Calculated properties

Formula, Symmetry, System, Method, Result
V₃Se₄ (2 0 -1), "C2/m, No. 12", "outermost layer Se, subsurface VSe", r²SCAN, "V magnetic moment (topmost sites, within atomic spheres) 1.72 Bohr magnetons"
SrMn2As2, I4/mmm, "(101) surface, ending in As over Mn", r²SCAN, "Mn magnetic moment (topmost sites, within atomic spheres) 4.02 Bohr magnetons"
SrCrF6, C2/m, "(11-1) surface, ending in 2 F over SrCrF2", r2SCAN+U, "Cr magnetic moment (topmost sites, within atomic spheres) 1.60 Bohr magnetons"
Co₅Ga₆ (0 0 1), "Immm, No. 71", "outermost layer Co, subsurface CoGa₂", r²SCAN, "Co magnetic moment (topmost sites, within atomic spheres) 1.33 Bohr magnetons"